When Ga4AlAs5 (I-4) is calculated with LDA, the volume of the conventional unit cell is 443.7 Å³ and the number of atoms in the cell is 20.